## Be2ZnSSe2 (Cmc21)
DFT-HSE06 results
calculated minimum direct band gap: 4.395 eV